Computed values

At the r2SCAN+rVV10 level, Bi1 Ge3 Li1 Te5 (R3m) shows an energy above the convex hull of 41 meV atom⁻¹, an E_coh of 3.14 eV/atom, a mass density of 6.39 g cm⁻³ and a ΔEf with SOC of -0.224 eV/atom. According to DFT (r2SCAN), Al4 Ge1 S4 (Pa-3) has an energy above the convex hull of 0.0 meV atom⁻¹, an E_coh of 4.31 eV/atom and a mass density of 2.68 g cm⁻³. According to r2SCAN+rVV10, Br3 Cs6 O1 (R-3c) has an energy above the convex hull of 15 meV atom⁻¹, an E_coh of 2.79 eV/atom and a mass density of 3.88 g cm⁻³. At the r2SCAN+U level, AgCu4(AsO4)3 (C2/c) shows an energy above the convex hull of 0.0 meV atom⁻¹ and a mass density of 5.34 g cm⁻³. At the r2SCAN+rVV10 level, Br2 Rb5 Te2 (Cmce) shows an energy above the convex hull of 50 meV atom⁻¹, an E_coh of 2.82 eV/atom, a mass density of 3.76 g cm⁻³ and a ΔEf with SOC of -1.467 eV/atom. According to r2SCAN+rVV10, Rb2LiTaSe4 (Fddd) has an energy above the convex hull of 25 meV atom⁻¹, an E_coh of 4.08 eV/atom, a mass density of 4.43 g cm⁻³ and a ΔEf with SOC of -1.280 eV/atom. At the DFT (r2SCAN) level, Al2 Fe3 W2 (R3m) shows an energy above the convex hull of 201 meV atom⁻¹, an E_coh of 5.27 eV/atom, a mass density of 10.52 g cm⁻³ and a ΔEf with SOC of 0.042 eV/atom. At the r2SCAN+rVV10 level, Sb1 Sc1 Se3 (R3m) shows an energy above the convex hull of 41 meV atom⁻¹, an E_coh of 4.11 eV/atom, a mass density of 5.26 g cm⁻³ and a ΔEf with SOC of -1.087 eV/atom.